DFT (r2SCAN) run on Ba2MgTaO6 (Fm-3m) finished: Ba 5d PDOS at E_F (states/eV/Ba atom) = 0.039, Ta 5d PDOS at E_F (states/eV/Ta atom) = 0.016, O 2p PDOS at E_F (states/eV/O atom) = 0.77